Calculated properties

At the HSE06 level, monoclinic KNdPdO3 (space group C2/m) (remark: 4f levels left out) shows a calculated band gap of 2.4 eV.

At the r²SCAN+U level, Rb3Mn2PaO8 (space group C2) shows a volume of 18 Å³/atom.

According to r2SCAN, rhombohedral PaPuP2 (space group R-3m) has a formation energy of -1.5 eV/atom.

At the r2SCAN level, monoclinic CaAsP (space group Cc) shows a bulk modulus of 45 GPa.

According to PET-OMat-S (machine-learned potential), orthorhombic Rb2PtSe2 (space group Immm) (+1.2% biaxial strain in the (100) plane) has an energy relative to the unstrained cell of 1.339 meV/atom and a mean in-plane stress, positive in tension of 0.564 GPa.

According to r²SCAN+rVV10, γ-Si3N4 has a density of 4.05 g/cm³, an energy above competing phases of 136 meV/atom and a cohesive energy of 6.01 eV/atom. When it is measured, the density is 4 g/cm³ (γ). When Si3N4 (hexagonal) is measured, the cohesive energy is 5.93 eV per atom (atomization energy from thermochemical data at 298 K).

At the r²SCAN, against HSE06's band edges level, a Fe_{Al} center in orthorhombic Al2SnO5 (space group Cmcm) shows a defect's donor level, below the conduction-band bottom of 3.22 eV, a defect's deepest level, from the nearer band edge of 1.88 eV and a defect's acceptor level, above the valence-band top of 4.33 eV.

According to HSE06, a Sb_{Sn} center in rhombohedral HfSn3S7Se (space group R3m) (1 in 12) has a calculated widest gap near the Fermi level of 0.842 eV and a calculated gap between filled and empty levels of 0.000 eV.

According to r²SCAN with HSE06 band edges, a Si_{Al} center in monoclinic GaAlO3 (space group C2/m) (in the growth that favours it most) (remark: further charges may be stable) has a formation energy with Fermi level at valence band top (charge +1) of -2.19 eV.

At the OFR2 level, trigonal In4Al2N5As (space group P3m1) shows a density of states within about 0.4 eV of the Fermi level of 0.183 states/eV per atom.

According to r2SCAN, cubic PtSi64 (space group P-43m) (remark: has imaginary modes; without LO-TO splitting) has a highest zone-center phonon of 516 cm-1.

At the TPSS level, trigonal ordered HfSe1.75Te0.25 (space group P3m1) (-1.5% biaxial strain in the (0001) plane) shows a density of states within about 0.4 eV of the Fermi level of 0.172 states/eV per atom.

According to r²SCAN with HSE06's shift, amorphous GeTe (atomic ratio Ge:Te = 16:84) (remark: a learned potential made the glass) has a refractive index at 1550 nm of 4.451.

At the r²SCAN+rVV10 level, hexagonal Sr3SbN (space group P63/mmc) (at 600 K) shows a lattice thermal conductivity within one 100 nm grain (a) of 0.66 W/(m K), a lattice thermal conductivity within one 100 nm grain (b) of 0.66 W/(m K) and a lattice thermal conductivity within one 100 nm grain (c) of 2.5 W/(m K).

According to r2SCAN, BaAgSeF (space group P4/nmm) has a rms displacement at 298 K (Ag, c) of 0.142 Å, a rms displacement at 298 K (Ag, perpendicular to c) of 0.158 Å, a rms displacement at 298 K (Ba, c) of 0.108 Å, a rms displacement at 298 K (Ba, perpendicular to c) of 0.095 Å, a rms displacement at 298 K (Se, c) of 0.117 Å and a rms displacement at 298 K (Se, perpendicular to c) of 0.104 Å.

At the r²SCAN+rVV10 level, tetragonal Cs9ScO4 (space group I4/mcm) shows an electrons per atom (filled shells, Cs 5p) of 5.9, a band centre from the Fermi level (filled shells, Cs 5p) of -10.55 eV, an electrons per atom (filled shells, Sc 3d) of 1.4, a band centre from the Fermi level (filled shells, Sc 3d) of -3.12 eV, an electrons per atom (filled shells, O 2p) of 5.3 and a band centre from the Fermi level (filled shells, O 2p) of -2.87 eV.